DFT results

DFT-r2SCAN predicts that lanthanum cobalt nickel phosphide (LaCoNiP2) in I-4m2 (under biaxial strain of +2% in the (001) plane, other dimensions fixed) has a minimum optical phonon frequency ω_min at the Γ point (imaginary modes negative) of 104.2 cm-1.
DFT-HSE06 predicts that zirconium carbide (Zr3C2) in R-3c has a minimum optical phonon frequency ω_min at the Γ point (imaginary modes negative) of 146.4 cm-1.
DFT-HSE06 gives intermetallic HfFeGa5 in P4/mmm (uniaxial strain ε = -2.4% along [100]) a minimum optical phonon frequency ω_min at the Γ point (imaginary modes negative) of 101.0 cm-1.
DFT (LDA) gives K3RbS2 in P-4m2 (at 0.5 GPa) a minimum optical phonon frequency ω_min at the Γ point (imaginary modes negative) of 76.80 cm-1.